{"formula": "Ca₂Al₂O₅ (C2A)", "sg": "Fmmm", "case": "O monovacancy (V_O), site 8f at 0.25 0.25 0.25", "xc": "r2SCAN with HSE06 band edges", "remark": "further charges may be stable", "zero phonon line (hole capture at charge +1) [eV]": 2.94, "relaxation energy (hole capture at charge +1) [eV]": 1.41, "mean phonon energy (hole capture at charge +1) [meV]": 65, "lower bound on the Huang Rhys factor (hole capture at charge +1)": 21.6, "classical barrier to nonradiative capture (hole capture at charge +1) [eV]": 0.41, "emission peak if radiative (hole capture at charge +1) [eV]": 1.53}
{"formula": "C₁₂H₁₀BiBr₃N₂", "sg": "P1̄", "xc": "r2SCAN+rVV10", "energy above hull [meV/atom]": 207, "cohesive energy [eV/atom]": 4.84, "density [g/cm³]": 2.89, "formation energy with spin-orbit coupling [eV/atom]": -0.098}
{"formula": "AgInS2", "sg": "Pna21", "case": "S on In's site, in the growth that favours it most", "xc": "r2SCAN with HSE06 band edges", "remark": "further charges may be stable", "formation energy with Fermi level at valence band top (charge +1) [eV]": 1.60, "formation energy with Fermi level at valence band top (charge 0) [eV]": 2.11, "formation energy with Fermi level at valence band top (charge -1) [eV]": 3.08}
{"formula": "ZrTi2C", "sg": "Cmmm", "xc": "PET-OMat-S (machine-learned potential)", "shear modulus (Hill average) [GPa]": 55.08, "Young's modulus (Hill average) [GPa]": 142.8, "Poisson's ratio (Hill average)": 0.296, "longitudinal speed of sound in a polycrystal [km/s]": 6.076, "transverse speed of sound in a polycrystal [km/s]": 3.269, "elastic Debye temperature [K]": 431.0}
{"formula": "Zr3Pd2PtZn3", "sg": "P-62m", "xc": "r²SCAN", "nearest neighbours (Pt–Zn) [Å]": 2.60, "nearest neighbours (Pd–Zn) [Å]": 2.65, "nearest neighbours (Zr–Pd) [Å]": 2.82}
{"formula": "LiCr2P3O10", "sg": "P21/m", "xc": "r2SCAN+U", "net moment [μB/atom]": 0.00}
{"formula": "MgHg₂Se₃", "sg": "P6₃mc", "xc": "HSE", "computed smallest direct gap [eV]": 0.671, "hole mass (harmonic mean over directions) [m_e]": 0.185}
{"formula": "defect chalcopyrite mercury selenogallate", "xc": "LDA", "computed band gap [eV]": 0.85, "expt.": "band gap 1.95 eV (defect chalcopyrite, 298 K)"}
{"formula": "ZnPaBr6", "sg": "C2/m", "xc": "HSE", "computed least direct gap [eV]": 2.71}
{"formula": "Sr₁₁Ir₄O₂₄", "sg": "I4₁/a", "xc": "HSE", "computed least direct gap [eV]": 0.74}
{"formula": "ZrNiIn₅", "sg": "P4/mmm", "xc": "r²SCAN", "states at the Fermi level [per eV per atom]": 0.44}
{"formula": "LaZrIr₂Al", "sg": "I4̄m2", "xc": "r²SCAN", "mean Bader basin volume (La) [Å³]": 21.4, "mean Bader basin volume (Zr) [Å³]": 14.3, "mean Bader basin volume (Ir) [Å³]": 29.9, "mean Bader basin volume (Al) [Å³]": 8.4}
{"formula": "C₄H₈N₂O₃", "sg": "P2₁", "xc": "r2SCAN+rVV10", "bulk modulus [GPa]": 28}
{"formula": "Y₆Si₂AsTe₃", "sg": "C2/m", "xc": "r2SCAN+rVV10", "interband ε2 (0.5 eV)": 0.36, "interband ε2 (0.75 eV)": 0.45, "interband ε2 (1 eV)": 1.6, "interband ε2 (1.25 eV)": 6.9, "interband ε2 (1.5 eV)": 11, "interband ε2 (2 eV)": 9.7}
{"formula": "Ca₂NbN₃", "sg": "Cmc2₁", "case": "at 300 K", "xc": "r²SCAN", "frequency below which heat is carried (50%) [cm-1]": 77, "frequency below which heat is carried (90%) [cm-1]": 196}
{"formula": "Ti₂Ta₅", "sg": "I4/mmm", "xc": "GGA-PBEsol", "bulk modulus [GPa]": 171}
{"formula": "BaCa3Ni2", "sg": "C2/m", "xc": "r2SCAN+rVV10", "field gradient Vzz (Ba) [×10²¹ V/m²]": 8.64, "field gradient's asymmetry (Ba)": 0.60, "quadrupole coupling size (Ba) [MHz]": 49.3, "highest NQR line (Ba) [MHz]": 26.1}
{"formula": "NdSmGeI2", "sg": "P3m1", "xc": "r2SCAN+rVV10", "layer thickness between outermost nuclei [Å]": 7.31, "layer strain when freed [%]": 0.0, "layer spacing in the crystal [Å]": 10.75, "shortest contact between layers [Å]": 4.25}
{"formula": "CaH₂ (calcium dihydride)", "sg": "Fm3̄m", "xc": "r²SCAN", "energy of formation [eV/atom]": -0.64, "expt.": "CaH2 (Pnma): formation enthalpy -186.2 kJ/mol (298 K)"}
{"formula": "ordered Cs₀.₂₅Rb₀.₇₅Br₀.₇₅I₀.₂₅", "sg": "Amm2", "xc": "r²SCAN", "energy of formation [eV/atom]": -2.02}
{"formula": "Fe₉ZnGe₂", "sg": "I4/mmm", "xc": "r²SCAN", "log moment slope with log volume": 0.75, "hydrostatic bulk modulus [GPa]": 155}
{"formula": "Ti₄Sn₂N", "sg": "I4/mmm", "xc": "r²SCAN", "states at Fermi level with spin-orbit coupling [per eV per atom]": 0.74}
{"formula": "MoSb₂S", "sg": "C2/m", "xc": "r²SCAN", "electrons per atom (filled shells, S 3p)": 4.3, "band centre from the Fermi level (filled shells, S 3p) [eV]": -4.45}
{"formula": "Ca₂MoF₈", "sg": "C2/m", "case": "at 300 K", "xc": "r2SCAN+U", "median free path (heat carriers) [nm]": 15, "median speed (heat carriers) [km/s]": 2.5, "median lifetime (heat carriers) [ps]": 4.4}